Task: estimate the HSE06 hybrid DFT result for a neutral vacant W site (Va_W) (next to 4 Mo and 4 W) in MoW₃ [P4/mmm] (W-rich limit, 32-atom supercell) (remark: doubtful: it includes the strain energy of another functional's geometry).
Answer: E_form 4.2 eV